compound & symmetry & functional & phonon cutoff frequency [1/cm] & phonon band centre [1/cm] & first-moment Debye temperature [K] & largest gap in the vibrational density of states (VDOS) [1/cm] & vibrational zero-point energy [meV atom⁻¹] & heat capacity per unit mass at constant volume and 298 K [J/g·K] \\
\hline
C$_2$H$_3$BF$_4$LiN & P2$_1$/c, No. 14 & r2SCAN+rVV10 & 3148 & 797 & 1530 & 884 & 148.3 & 1.24 \\